Computed values

compound; symmetry; method; magnetic moment [μB per atom]
MgHgPO4; C2/c; r2SCAN+rVV10; 0.00
SCl4; P2/c; r2SCAN+rVV10; 0.00
VMo4B14; P-6m2; DFT (PBE); 0.00
LiScZrRu; F-43m; DFT (PBE); 0.00
LiS; I4/mcm; HSE06 hybrid DFT; 0.00
NaZr2NbN4; Cmmm; r2SCAN meta-GGA; 0.00
HfRe2; P63/mmc; r2SCAN meta-GGA; 0.00
Bi2Cu3Te3I3; P31m; r2SCAN+D4; 0.00